MACE-MPA-0 (machine-learned potential) predicts that CrAl [Imma] has a volume of the conventional unit cell of 105.3 Å³, a number of atoms in the cell of 8 and a volume per atom of 13.16 Å³.
MACE-MPA-0 (machine-learned potential) predicts that TiFeRhGe [F4̄3m] has a volume of the conventional unit cell (Z = 4) of 212.4 Å³.